Q: What does HSE06 hybrid DFT give for Ge vacancy in Mg2Ge3O8 (C2/m) (site 2a at 0 0 0)?
A: The transition level above valence band (-3/-4) is 3.17 eV and the transition level below conduction band (-3/-4) is 2.14 eV.

Task: estimate the PBE0 result for C on the Al site next to interstitial O in alpha-Al2O3 (remark: some electrons of C_Al–O_i(-5) may be the host's own; C_Al–O_i(-5) may not be converged).
Answer: transition level above valence band (-3/-5) 7.78 eV

Q: What does HSE06 hybrid DFT give for Mg on the Si site next to N on the O site in alpha-quartz SiO2 (P3_221, #154) (remark: Mg_Si–N_O can rearrange into a lower defect)?
A: The transition level above valence band (-1/-2) is 4.72 eV and the transition level below conduction band (-1/-2) is 3.06 eV.

Task: estimate the HSE06 hybrid DFT result for a N-site vacancy in w-AlN.
Answer: transition level above valence band (0/-1) 4.78 eV, transition level below conduction band (0/-1) 0.82 eV, transition level above valence band (-1/-2) 5.38 eV and transition level below conduction band (-1/-2) 0.22 eV

Task: estimate the r²SCAN+rVV10 with HSE06 band edges result for N on the Te site in BaTe2 (I4/mcm, #140).
Answer: transition level above valence band (0/-1) 0.24 eV and transition level below conduction band (0/-1) 0.88 eV

Q: What does HSE06 hybrid DFT give for interstitial Te in In2TeO6 (P321, #150)?
A: The transition level above valence band (+6/+4) is 0.66 eV and the transition level below conduction band (+6/+4) is 2.43 eV.

Q: What does HSE06 hybrid DFT give for C on the P site in CdP2 (I4_122, #98) (remark: further charges may be stable)?
A: The transition level above valence band (+1/-1) is 0.49 eV and the transition level below conduction band (+1/-1) is 0.88 eV.

Q: What does r²SCAN with HSE06 band edges give for interstitial H in InAl3N4 (Cm, #8)?
A: The transition level above valence band (+1/-1) is 2.64 eV and the transition level below conduction band (+1/-1) is 0.87 eV.

Q: What does r²SCAN+rVV10 with HSE06 band edges give for C on O's site in GeO (Pca21) (remark: further charges may be stable)?
A: The transition level above valence band (-1/-2) is 1.37 eV and the transition level below conduction band (-1/-2) is 1.34 eV.

Task: estimate the r²SCAN with HSE06 band edges result for a Ti-site vacancy in Sr2TiO3F2 (P4/nmm, #129).
Answer: transition level above valence band (-1/-2) 1.61 eV, transition level below conduction band (-1/-2) 2.35 eV, transition level above valence band (-2/-3) 2.13 eV, transition level below conduction band (-2/-3) 1.83 eV, transition level above valence band (-3/-4) 3.00 eV and transition level below conduction band (-3/-4) 0.96 eV

Q: What does r²SCAN with HSE06 band edges give for a F-on-O antisite in Mg2(SeO3)F2 (Pnma, #62) (site 4c at 0.16 0.25 0.1)?
A: The transition level above valence band (+1/0) is 2.53 eV, the transition level below conduction band (+1/0) is 4.28 eV, the transition level above valence band (0/-1) is 4.28 eV and the transition level below conduction band (0/-1) is 2.52 eV.

Task: estimate the r2SCAN meta-GGA result for La on the Zr site next to Ta on the Hf site in HfZrO4 (Pc, #7) (an ordered alloy).
Answer: transition level above valence band (+1/0) -0.01 eV and transition level above valence band (0/-1) 4.06 eV